{"formula": "a-Ge0.22Te0.39Se0.39", "xc": "r2SCAN+rVV10", "remark": "a learned potential made the glass; this method failed its lab check; its conductivities tend to be low", "thermal conductivity (Allen-Feldman, 300 K) [W/m·K]": 0.124, "thermal diffusivity D at T = 300 K [mm²/s]": 0.104}